## Cs3Sc2Cl9 (No. 167)
r2SCAN+rVV10 results
formation energy: -2.55 eV/atom

## NaBa3TaO6 (No. 167), V_Ta
r2SCAN with HSE06 band edges results
remark: further charges may be stable
charge-state transition level (-1/-3) referenced to the VBM: 1.96 eV
charge-state transition level (-1/-3) under the CBM: 2.96 eV
charge-state transition level (-4/-5) referenced to the VBM: 2.38 eV
charge-state transition level (-4/-5) under the CBM: 2.54 eV

## Y4RhZn2Al (No. 166), (0001) face, Y-terminated, with Rh beneath
r2SCAN meta-GGA results
workfunction: 2.67 eV

## HfTiSnO6 (No. 102), temperature: 300 K
r2SCAN meta-GGA results
ω at 50% κ_ph accumulation (100 nm grains): 97 cm-1
ω at 90% κ_ph accumulation (100 nm grains): 253 cm-1